## Ni₆Pd₅Pt (Immm)
DFT (r2SCAN) results
net moment: 0.6 μB per atom

## Ti₂Ga (P6₃/mmc)
DFT (r2SCAN) results
log moment slope with log volume: 3.34
hydrostatic bulk modulus: 118 GPa

## BSiAsN₄ (R3), using the BSiPN₄ cell parameters
HSE06+BSE results
binding energy of the lowest direct exciton: 1.042 eV
energy of the lowest bright exciton: 5.256 eV
refractive index at 589 nm with excitons: 1.991

## CuPt₂S₄ (P2/m), Se_{S} defect, lattice site 2n, (x, y, z) = (0.24, 0.5, 0.78), synthesis conditions where the defect forms most readily
r2SCAN with HSE06 band edges results
formation energy with Fermi level in mid gap: 0.02 eV

## C₄H₁₂I₂CuN₂₀ (P4nc)
HSE06+D3(BJ) results
hole mass (harmonic mean over directions): 1.091 m_e
largest spin moment on one atom: 0.748 μB

## La₂AuGe₂ (I4₁/amd)
DFT (r2SCAN) results
density: 8.06 g/cm³
cohesive energy: 4.71 eV/atom
states at Fermi level: 0.491 per eV per atom

## YInGa2S6 (C2/c)
DFT (r2SCAN) results
electrons per atom (filled shells, Y 4d): 1.6
electrons per atom (filled shells, In 5s): 0.9
band centre from the valence band top (filled shells, In 5s): -6.14 eV
electrons per atom (filled shells, In 5p): 1.5
electrons per atom (filled shells, Ga 4s): 0.9
band centre from the valence band top (filled shells, Ga 4s): -7.71 eV

## SrIr₄In₂Ge₄ (I4̄2m)
r2SCAN shifted to the HSE06 gap results
refractive index at long wavelengths: 4.33
electronic permittivity: 18.8
refractive index at 589 nm: 4.60
birefringence at long wavelengths: 0.339
birefringence at 589 nm: 0.281
onset of direct absorption at 1 per μm: 0.93 eV

## KAgCoBr₄ (I4̄)
r2SCAN+U+rVV10 results
mean spins with what they induce (Co): 3 μB

## SrY₁₅Pt₁₆P₁₆ (Fmm2)
DFT (r2SCAN) results
density: 9.08 g/cm³
energy above competing phases: 8 meV/atom
cohesive energy: 5.84 eV/atom
states at Fermi level: 0.38 per eV per atom

## YIrP (I41md)
DFT (r2SCAN) results
states at Fermi level with spin-orbit coupling: 0.48 per eV per atom
cohesive energy with spin-orbit coupling: 5.96 eV/atom

## non-crystalline Hf–Zr–O–N (30.8 at.% Hf, 7.7 at.% Zr, 30.8 at.% O and 30.8 at.% N)
r2SCAN+rVV10 results
remark: a learned potential made the glass
mean Born charge (Hf): 4.94 e
mean Born charge (N): -3.40 e
mean Born charge (O): -2.78 e
mean Born charge (Zr): 5.01 e